DFT results

Pb2TeO5 [C2/c, no. 15] by r2SCAN+rVV10 -> unit cell volume 465.9 Å³, number of atoms in the cell 32
ferberite (FeWO4) [P2/c, no. 13] by vdW-DF2 -> unit cell volume 141.8 Å³, number of atoms in the cell 12, volume per atom 11.82 Å³
alpha-Sn [Fd-3m, no. 227] by SCAN -> unit cell volume 279.1 Å³, number of atoms in the cell 8
SnPb3Te4 [Pm-3m] by PBE -> unit cell volume (Z = 1) 278.0 Å³
Mg3CuAg2 [P4/mmm] by r2SCAN -> unit cell volume 102.7 Å³, number of atoms in the cell 6, volume per atom 17.11 Å³
BiI [F-43m, no. 216] by r2SCAN+D3(BJ) -> unit cell volume (8 atoms) 414.0 Å³
NaLaAg2Zn2 [Cm, no. 8] by PET-MAD-S 1.6 (machine-learned potential) -> unit cell volume (12 atoms) 259.6 Å³, volume per atom 21.63 Å³
chalcopyrite AgGaS2 [I-42d] by PET-MAD-S 1.6+D3(BJ) (machine-learned potential) -> unit cell volume 338.4 Å³, number of formula units Z 4
SnSi3O8 [P2/m, no. 10] by SevenNet-l3i5 (machine-learned potential) -> unit cell volume 108.4 Å³, number of atoms in the cell 12
LaVO3 [Pm-3m, no. 221] by PET-OMat-S (machine-learned potential) -> unit cell volume 62.04 Å³, number of formula units Z 1
Ca3MgMo4O16 [C2, no. 5] by PBEsol -> unit cell volume (Z = 2) 586.1 Å³
BaPd2Bi2 [P4/mmm] by PET-OMat-S (machine-learned potential) -> unit cell volume (Z = 1) 140.0 Å³, volume per atom 28.00 Å³